GaBi intermetallic (space group P4/nmm, No. 129), compare: elements; LDA; volume in the local-density approximation: 25.66 A^3/atom; E_form calculated within the LDA: 0.057 eV atom⁻¹
TiY4O4Se4 (space group C2/m, No. 12), (010) surface plane, Se (out of TiY4O4Se4) termination above Y4TiO4Se3 (out of TiY4O4Se4) and TiY4O4Se4, from the bulk band edges; HSE06; surface electron affinity χ: 4.83 eV
Zr2GeN4 (space group Cmmm); r²SCAN; magnetization M: 0.00 μB per atom
fergusonite NbYO4 (space group C2/c, No. 15), mobile electrons; HSE06+SOC; S (900 K, doping 1e+18 cm⁻³): -800 uV/K; S (900 K, doping 1e+19 cm⁻³): -602 uV/K; S (900 K, doping 1e+20 cm⁻³): -404 uV/K; S (900 K, doping 1e+21 cm⁻³): -210 uV/K
Mg4VO5 (space group I4/m); HSE06 (remark: not the ground state); V/N: 9.5 A^3/atom
Ti2V5W5 intermetallic (space group P3m1, No. 156); r²SCAN; distance between the nearest vanadium and tungsten atoms: 2.65 Å; distance between the nearest titanium and vanadium atoms: 2.67 Å; shortest W–W distance: 2.67 Å
CoS2O8 (space group P1, No. 1); r2SCAN+U; spontaneous magnetization: 0.18 T
barium magnesium silicide (Ba2Mg3Si4) (space group C2/m, No. 12); r²SCAN; E_form of the lowest-energy stoichiometric antisite pair: 1.58 eV